Simulation summary

Crystal, Space group, Functional, Result
Sc5BS4, "I4/m, #87", DFT (r2SCAN), unit cell volume (Z = 2) 345.6 Å³
B3P2As, I-4m2, GFN1-xTB (tight binding), unit cell volume (12 atoms) 148.0 Å³; volume per atom 12.33 Å³
Zr2Ru3PdSi3, "Amm2, #38", DFT (r2SCAN), unit cell volume 273.1 Å³; number of formula units Z 2
TiZrGe, "Pmm2, #25", DFT (PBEsol), unit cell volume (6 atoms) 106.8 Å³; volume per atom 17.80 Å³
LiSc2CCl2, P-3m1, DFT (r2SCAN), unit cell volume (6 atoms) 95.22 Å³; volume per atom 15.87 Å³
Li2MgPdO3, "Pmm2, #25", DFT (r2SCAN), unit cell volume 74.48 Å³; number of formula units Z 1
GaTaO2, "P-6m2, #187", DFT (r2SCAN), unit cell volume 49.04 Å³; number of formula units Z 1
B3 CaO, -, DFT (r2SCAN), unit cell volume (Z = 4) 141.7 Å³
HfSi7C8, "Pm, #6", PET-OMAD-S+D3(BJ) (machine-learned potential), unit cell volume 172.8 Å³; number of atoms in the cell 16; volume per atom 10.80 Å³
ScBi2S4Cl, "C2/m, #12", DFT (PBEsol), unit cell volume (16 atoms) 356.1 Å³
V2GeO5, "Cmc2_1, #36", PBE+U, unit cell volume 360.3 Å³; number of formula units Z 4
Ga5AlAs6, "P3m1, #156", DFT (r2SCAN), unit cell volume 273.3 Å³; number of formula units Z 1; volume per atom 22.78 Å³